Calculations on NbTa$_{2}$HfC$_{4}$ (Pmm2, no. 25) with r2SCAN+SOC yield a volume of the unit cell (Z = 1) of 91.44 Å³.
Calculations on Ag3PrSb2 (P-3m1) with PBEsol yield a volume of the unit cell of 132.7 Å³ and a number of atoms in the cell of 6.
Calculations on Li3Lu3Zn2Ag (P-62m) with MS-B86bl yield a volume of the unit cell (9 atoms) of 184.0 Å³.
Calculations on AlLu$_{3}$O$_{6}$ (Cmc2$_{1}$, no. 36) with HSE06 yield a volume of the unit cell (40 atoms) of 498.8 Å³ and a volume per atom of 12.47 Å³.
With r2SCAN, we obtain for Al$_{3}$InO$_{6}$ (R3, no. 146) a volume of the unit cell (hexagonal axes) of 282.7 Å³ and a number of formula units Z of 3.
With PET-MAD-S 1.6 (machine-learned potential), we obtain for SrRa$_{3}$O$_{4}$ (Cmmm, no. 65) a volume of the unit cell (16 atoms) of 348.9 Å³.
With r2SCAN, we obtain for Ge$_{3}$Si (C2/m, no. 12) a volume of the unit cell of 705.2 Å³ and a number of formula units Z of 8.
Calculations on Hf2Mn4Zn3C3 (Cmcm) with r2SCAN yield a volume of the unit cell of 600.5 Å³, a number of atoms in the cell of 48 and a volume per atom of 12.51 Å³.
With r2SCAN, we obtain for wolframite-type ScTaO4 (P2/c) a volume of the unit cell (Z = 2) of 140.7 Å³ and a volume per atom of 11.73 Å³.
With r2SCAN+rVV10, we obtain for Pd$_{2}$SrBaAs$_{2}$ (P$\bar{3}$m1, no. 164) a volume of the unit cell of 147.3 Å³ and a number of formula units Z of 1.
With r2SCAN, we obtain for B2 GaRu a volume of the unit cell (2 atoms) of 27.00 Å³.
Calculations on I2MoP2W (P-6m2) with PBE+D3(BJ) yield a volume of the unit cell of 116.6 Å³, a number of formula units Z of 1 and a volume per atom of 19.44 Å³.
Calculations on monocalcium gallate (Pna2$_{1}$, no. 33) with r2SCAN0 yield a volume of the unit cell of 719.6 Å³, a number of formula units Z of 8 and a volume per atom of 12.85 Å³.
Calculations on HfAl$_{2}$MgN$_{4}$ (Pc, no. 7) with r2SCAN yield a volume of the unit cell of 191.7 Å³ and a number of formula units Z of 2.
With r2SCAN, we obtain for Cr$_{2}$Tl$_{2}$TeS$_{6}$ (C2/m, no. 12) a volume of the unit cell (22 atoms) of 519.4 Å³ and a volume per atom of 23.61 Å³.
Calculations on Fe$_{2}$Ca$_{2}$Si$_{2}$N (C2/m, no. 12) with r2SCAN yield a volume of the unit cell of 225.0 Å³, a number of atoms in the cell of 14 and a volume per atom of 16.07 Å³.